{"compound": "Pd9PtGa2", "space_group": "P4/mmm", "method": "r²SCAN", "energy above hull [meV/atom]": 32, "cohesive energy [eV/atom]": 4.34, "states at Fermi level [per eV per atom]": 0.90, "unenhanced Sommerfeld coefficient [mJ/(mol K²)]": 25.4, "density [g/cm³]": 12.13, "formation energy with spin-orbit coupling [eV/atom]": -0.320}
{"compound": "La3Ir3Ga8", "space_group": "Immm", "method": "r²SCAN", "energy above hull [meV/atom]": 89, "cohesive energy [eV/atom]": 4.71, "states at Fermi level [per eV per atom]": 0.55, "unenhanced Sommerfeld coefficient [mJ/(mol K²)]": 18.2, "density [g/cm³]": 9.50, "formation energy with spin-orbit coupling [eV/atom]": -0.709}
{"compound": "YWO4", "space_group": "No. 5", "method": "r2SCAN+U", "isochoric heat capacity (50 K) [J/(mol K)]": 16.8, "isochoric heat capacity (100 K) [J/(mol K)]": 47.4, "isochoric heat capacity (200 K) [J/(mol K)]": 91.2, "isochoric heat capacity (298 K) [J/(mol K)]": 114.0, "isochoric heat capacity (600 K) [J/(mol K)]": 138.6, "isochoric heat capacity (1000 K) [J/(mol K)]": 145.2}
{"compound": "Y5Ga6", "space_group": "No. 65", "method": "r²SCAN", "energy above hull [meV/atom]": 2, "cohesive energy [eV/atom]": 4.19, "states at Fermi level [per eV per atom]": 0.49, "unenhanced Sommerfeld coefficient [mJ/(mol K²)]": 12.6, "density [g/cm³]": 5.64}
{"compound": "Sr2Ag6GaAl", "space_group": "C2/m", "method": "r²SCAN", "energy above hull [meV/atom]": 103, "cohesive energy [eV/atom]": 2.91, "states at Fermi level [per eV per atom]": 0.31, "unenhanced Sommerfeld coefficient [mJ/(mol K²)]": 7.3, "density [g/cm³]": 6.42}
{"compound": "Ca2Au2CoNiP4", "space_group": "No. 21", "method": "PBEsol+DMFT", "electronic heat capacity coefficient γ [mJ/(mol K²)]": 38.13}
{"compound": "h-TiAl2", "system": "-1% biaxial strain in the (100) plane", "method": "PBEsol+DMFT", "electronic heat capacity coefficient γ [mJ/(mol K²)]": 3.378}
{"compound": "Ba4PtAs", "space_group": "No. 140", "method": "r²SCAN", "energy above hull [meV/atom]": 76, "cohesive energy [eV/atom]": 3.64, "states at Fermi level [per eV per atom]": 0.56, "unenhanced Sommerfeld coefficient [mJ/(mol K²)]": 7.92, "density [g/cm³]": 5.70, "formation energy with spin-orbit coupling [eV/atom]": -0.843}